Q: What does harmonic phonons (r2SCAN+U, with PBEsol+U's Born charges) give for monoclinic Ni3Mo2O6 [#12]?
A: The lowest ω_opt(Γ) (r2SCAN+U, < 0 if imaginary) is 160 cm⁻¹, the ω_max(Γ) (r2SCAN+U, no LO-TO splitting) is 598 cm⁻¹, the min ωph(q) over cell-doubling q (r2SCAN+U, < 0 if imaginary) is 101 cm⁻¹, the imaginary soft-mode frequency from r2SCAN with a Hubbard U correction (most negative value, 0 if none) is 0 cm⁻¹, the maximum phonon frequency ω_max calculated with r²SCAN+U is 637 cm⁻¹ and the average phonon frequency (r2SCAN+U) is 337 cm⁻¹.